Calculated properties

Compound  Space group  System  Method  Remark  Result
LiPbHoSe3  Pnma  -  HSE06  4f levels left out  calculated minimum direct band gap 2.65 eV
CuAlTe2 (copper aluminum telluride)  I-42d  Te-on-Al antisite (Te_Al)  HSE06  -  (-2/-3) triple acceptor level above the valence band 1.66 eV; (-2/-3) triple acceptor level below the conduction band 0.60 eV
YTa3V2Fe12  I-4m2  double counting: fixed, bands: r2scan, kelvin: 600  r2SCAN+DMFT at 600 K with a fixed double counting  -  magnetic-ion share of the DMFT DOS at the gap edge where that share is smaller (0 if gapless or if a wide band sets the gap) 0.00 %
Ta3Nb2TiC6  P1  neutral interstitial C (C_i), cell size N_atoms = 24  r2SCAN  -  near-Fermi-level density of states (DOS, window half-width ≈ 0.4 eV) 0.302 states/eV per atom
Ga5As2Sb3  Imm2  with the lattice vectors of Al5As2Sb3  PBEsol  without LO-TO splitting  highest optical phonon frequency at Γ 246 1/cm
Nb4RhPt3  P4/mmm  -  r2SCAN  -  small-sphere absorption in water over the 400–700 nm range 12 μm²/μm³; small-sphere absorption in water over the 700–1350 nm range 4.1 μm²/μm³
Ta2NbWAg2  Cmmm  -  PBEsol  -  minimum optical phonon frequency ω_min at the Γ point (imaginary modes negative) 34.30 1/cm
Ca4MgSi2N6  Fddd  vacancy on the Ca sublattice (V_Ca), 16g site at (0.12, 0.12, 0.47)  r2SCAN with HSE06 band edges  further charges may be stable  (-1/-2) double acceptor level above the valence band 0.60 eV; (-1/-2) double acceptor level below the conduction band 3.04 eV
LaInN  P4/nmm  -  MACE-MPA-0 (machine-learned potential)  without LO-TO splitting  highest optical phonon frequency at Γ 395 1/cm
Cu2NiMnO4  C2/c  -  r2SCAN  -  mass density 5.97 g cm⁻³; decomposition energy ΔE_d (compound minus competing phases) -19 meV per atom; E_coh 4.68 eV atom⁻¹
Ag2CdSiS3Te  Cm  -  LAK  -  electron effective mass m* 0.20 mₑ
KCaAsI6  P312  -  r2SCAN+rVV10 shifted to the HSE06 gap  -  refractive index at 589 nm (E ⊥ c) 2.45; refractive index at 589 nm for light polarized along c 2.40
Y2Co5B4  Fmmm  (021) surface  r2SCAN  -  γ_surf 2.4 J/m²
La3Cu  Cmcm  -  r2SCAN  -  stiffness coefficient c44 4.1 GPa; stiffness coefficient c55 13.7 GPa; stiffness coefficient c66 12.6 GPa
La2CoZnC  P4/mmm  -  r2SCAN+SOC  -  Co orbital magnetic moment (spin quantization axis along c) 0.078 μ_B; m_orb(Co) for M ∥ a 0.048 μ_B
monolayer MoSSe (Se side down) on Ag(100)  -  -  r2SCAN+rVV10  -  work per unit area to rigidly separate the interface 0.728 J/m²; interlayer distance 2.71 angstrom; WF of the contact 4.35 eV
TlAsTe2  R3m  -  LC-ωPBE+SOC  without LO-TO splitting  highest optical phonon frequency at Γ 208 1/cm
MnFeZn2  I4/mmm  -  r2SCAN  -  relative change in magnetic moment per unit volumetric strain, (dM/M)/(dV/V) 0.65; hydrostatic bulk modulus 114 GPa
Zr15.6Ta8.1Si5.2Y3.6O67.4 glass  -  -  r2SCAN+rVV10  a learned potential made the glass  ρ 5.701 g cm⁻³; Young's modulus 106.563 GPa; mean coordination of the cations 5.949; mean bond length 2.060 angstrom; formation energy E_f -3.393 eV atom⁻¹
KPr(SO4)2  P-1  -  r2SCAN  -  u_rms(K) along a at 298 K 0.149 angstrom; root mean square displacement (RMSD) of K along the crystallographic b axis at 298 K 0.107 angstrom; square root of the c-axis mean-square displacement (MSD) of K at 298 K 0.123 angstrom; u_rms(Pr) along a at 298 K 0.092 angstrom; root mean square displacement (RMSD) of Pr along the crystallographic b axis at 298 K 0.085 angstrom; square root of the c-axis mean-square displacement (MSD) of Pr at 298 K 0.088 angstrom
InSn3I8  R-3m  -  r2SCAN+rVV10  -  EFG asymmetry parameter η at the Sn site 0.01
CaYCuZn  P4mm  -  r2SCAN  -  position of the reflectivity dip 440 nm; reflectivity at the dip 39 %
CoP4O12  P-1  -  r2SCAN+U  -  mean Bader effective charge Q_B of Co 1.94 e; mean Bader effective charge Q_B of P 3.87 e; mean Bader effective charge Q_B of O -1.45 e
Sn3GeTe4  R3m  -  r2SCAN+rVV10  -  combined compliance S11 + S12 (0 K) 16.7 1/TPa; 0 K compliance matrix element S13 -10.5 1/TPa; 0 K compliance matrix element S33 36.6 1/TPa
C2H4AgN5O5  Cc  -  r2SCAN+rVV10 shifted to the HSE06 gap  -  static index of refraction (electronic only) 1.73; electronic dielectric constant 2.99; n at 589 nm 1.76; birefringence in the long-wavelength limit 0.140; refractive-index anisotropy at 589 nm 0.148; Abbe number 39
KNaZn2BiSb  Cm  -  PBEsol  -  atomic volume 28 A^3/atom
BaYSi4N7  P6_3mc  at T = 600 K  r2SCAN  -  lattice thermal conductivity (κ_l) along [100] 4.9 W/m·K; lattice thermal conductivity along [010] 4.9 W/m·K; κ_lat (c axis) 5.5 W/m·K
Cr2TiS4  Cm  -  r2SCAN  -  atomic volume 17 A^3/atom
VGa12Al6  R-3  -  r2SCAN  -  unscreened Drude plasma frequency ħω_p 4.70 eV; lowest plasmon energy ħω_pl 14.48 eV; localised surface plasmon Q factor (−ε_1/ε_2) for 633 nm light 0.48; solar absorptance α_s (opaque) 25 %; T_vis of a 10 nm film 10 %; width of the hyperbolic region 0.00 eV
monoclinic Cu2SiS3  Cc  -  r2SCAN  -  ε_s 10
Li2PbGeSe2S2  C2  -  r2SCAN  -  calculated minimum direct band gap 2.30 eV; calculated fundamental gap including spin–orbit effects 1.52 eV
Cs3Sn2(SO4)2Cl3  C2/m  -  HSE06  -  calculated minimum direct band gap 4.37 eV; calculated fundamental gap including spin–orbit effects 3.94 eV; calculated minimum direct band gap with spin-orbit coupling 4.33 eV